Simulation summary

Within HSE03, GaAl3P2Bi2 [R3m] is found to have a calculated band gap E$_{g}$ of 0.0 eV.

Within HSE, AgAlSnS$_{4}$ [I-4] is found to have a calculated band gap E$_{g}$ of 2.8 eV.